First-principles data

r2SCAN gives the (110) face of C1b MnNiSb (MnNiSb-terminated, with MnNiSb beneath) a surface energy γ of 1.31 J/m^2.

r2SCAN predicts that Ca2UHfN4 (P2/m) has an average QTAIM atomic volume of Ca of 12.1 Å3, an average QTAIM atomic volume of U of 16.6 Å3, an average QTAIM atomic volume of Hf of 11.3 Å3 and an average QTAIM atomic volume of N of 15.0 Å3.

r2SCAN+U gives Ca4VF10 (C2/m) (at 300 K) an a-axis lattice thermal conductivity of a single 100 nm grain of 3.1 W/mK, an intragranular κ_lat along the b axis (grain size 100 nm) of 3.5 W/mK and a c-axis κph within one 100 nm crystallite of 3.8 W/mK.

r2SCAN with the coupling to phonons predicts that NaZnGe (No. 44) has a γ (r2SCAN, with SOC correction if any) of 4.04 mJ/(mol K²).

r2SCAN gives NaLi2VS4 (No. 121) a zz component of the Na electric-field-gradient tensor in its principal axis system of 0.84 ×10²¹ V/m², an EFG asymmetry parameter η at the Na site of 0.00, a magnitude of the Na quadrupole coupling constant of 2.12 MHz, a Na NQR frequency ν_NQR (highest line) of 1.06 MHz, a zz component of the Li electric-field-gradient tensor in its principal axis system of 0.064 ×10²¹ V/m² and an EFG asymmetry parameter η at the Li site of 0.00.

r2SCAN+U gives Cd2MnNpO6 (No. 148) a conduction-band effective mass of 3.20 m_e.

HSE06 predicts that layered perovskite Rb2MgF4 (+2% [100] uniaxial strain) has a V/N of 16.7 Å^3/atom.

HSE06 gives NaGaBr3 (No. 11) a calculated E_gap of 4.20 eV.

the study of adsorption in HSE06+D4 (starting from r2SCAN's structures) predicts that the (100) face of CdZn3Se4 (No. 215) has a HSE06-D4 adsorption energy of CO of -0.25 eV.

LDA gives VSe (No. 62) (remark: doubtful: it includes the strain energy of another functional's geometry) a formation energy per atom of -0.65 eV atom⁻¹.

r2SCAN+rVV10 predicts that R-3m RbNdS2 (10-14) with a C2/m SrBi2O4 (100) overlayer has a W_sep of 0.397 J/m^2, a shortest film–substrate distance of 2.59 Å and an interface dipole potential of -0.187 eV.

optB88-vdW gives CuCo5 (No. 65) a magnetization M of 1.34 μB per atom.